We ran PBE on ZrCoGe2Si2 (space group #160) and found that its unit cell volume (hexagonal axes) is 298.7 Å³, its number of formula units Z is 3 and its volume per atom is 16.59 Å³.
We ran PW91 on CsLi3S2 (space group P-3m1) and found that its unit cell volume is 203.6 Å³ and its number of atoms in the cell is 6.
We ran EAM (force field) on FePtPdCo (space group I-4m2) and found that its unit-cell volume is 103.6 Å³ and its number of formula units Z is 2.
When CdSbS2Cl (space group #12) is calculated with SOGGA, the unit cell volume (Z = 4) is 453.2 Å³.